Calculated properties

Task: estimate the r2SCAN+rVV10 shifted to the HSE06 gap result for Ga$_4$SnTe$_7$ (Pmn2$_1$).
Answer: refractive index at 589 nm for light polarized along a 4.02, refractive index n$_b$ at 589 nm 3.71 and RI at 589 nm (along c) 3.87

Task: estimate the r2SCAN meta-GGA result for SrCa$_2$AlO (P4/mmm).
Answer: real dielectric function ε$_1$(633 nm) 6.6 and ε″(633 nm) 9.3

Task: estimate the DFT (PBEsol) result for Sn2PbCdSe4 (Cmmm).
Answer: frequency of the lowest Γ-point optical mode (negative values denote imaginary frequencies) 37.08 cm-1

Task: estimate the HSE06 hybrid DFT result for a $\mathrm{N_{O}}$ center in MgGeTeO$_6$ (P-31c).
Answer: (+3/+2) triple donor level above the valence band 1.03 eV, (+3/+2) triple donor level below the conduction band 3.70 eV, (0/-1) acceptor level above the valence band 3.06 eV and (0/-1) acceptor level below the conduction band 1.66 eV

Task: estimate the r2SCAN meta-GGA result for PdGa2 (Cmce).
Answer: E$_{form}$ -0.42 eV per atom

Q: What does HSE06 hybrid DFT give for Co5RhS8 (F-43m)?
A: The theoretical E$_g$ is 0.73 eV.

Task: estimate the SOGGA result for Pb$_2$In$_2$O$_5$ (Immm).
Answer: theoretical E$_g$ 0.70 eV

Q: What does r2SCAN meta-GGA give for CuZr$_6$N$_4$ (Cmcm)?
A: The CIELAB lightness is 79, the colour parameter a* is -1, the b* coordinate in CIELAB colour space is 6 and the CIELAB chroma C* is 6.

Q: What does r2SCAN meta-GGA give for SrSi on a Ge(001) substrate?
A: The interfacial energy is -0.266 J m-2.

Task: estimate the r2SCAN meta-GGA result for CaWB$_3$ (P2$_1$/m).
Answer: G-modulus 149 GPa, Young's modulus 354 GPa, Poisson's coefficient ν 0.19, mass per unit volume 7.44 g cm⁻³, K 188 GPa and universal elastic anisotropy (A$_U$) 0.36

Q: What does r2SCAN+rVV10 give for the (001) surface of BaHgSe2 (Pca21)?
A: The surface energy is 0.50 J m-2.

Q: What does DFT-LDA give for RbAsS2 (Cc) (remark: doubtful: it includes the strain energy of another functional's geometry)?
A: The E$_{form}$ is -0.67 eV per atom.

Task: estimate the PBEsol+DMFT result for Bi substituting for Ti in ilmenite NiTiO3 (R-3) (1 in 8) (remark: not the ground state).
Answer: maximum dynamically screened moment of a d shell in the paramagnetic state 1.848 μ_B and largest instantaneous d-shell magnetic moment 1.894 μ_B

Task: estimate the DD-RSH-CAM result for Dy on Ca's site in CaAgSbTe3 (P21/m) (remark: 4f levels left out).
Answer: (+1/-1) transition level above the valence band 0.93 eV and (+1/-1) transition level below the conduction band 0.30 eV

Task: estimate the AMSET without the carriers' screening of phonons (r2SCAN's bands fitted to HSE06's, with spin-orbit coupling) result for ScInS$_3$ (Cmc2$_1$).
Answer: fraction of electron scattering due to polar phonons in the pure crystal at 600 K 95 %, ratio of the maximum n-type power factor along the best axis to the worst-axis power factor at the same carrier concentration (AMSET, 600 K) 39.2, AMSET-calculated best-axis power factor (PF) at 600 K, maximized over electron concentration 17.5 μW/(cm K²), electrical conductivity σ calculated with AMSET for 10¹⁹ cm⁻³ electron doping at 600 K 7 S/cm and μ$_e$ (n = 10¹⁹ cm⁻³, 600 K, AMSET) 5 cm²/(V s)

Task: estimate the r2SCAN+rVV10 with HSE06 band edges result for SrO(100) with a CaZrO$_3$(010) overlayer.
Answer: valence band offset (film relative to the substrate) -0.04 eV and conduction band offset (film relative to the substrate) 0.82 eV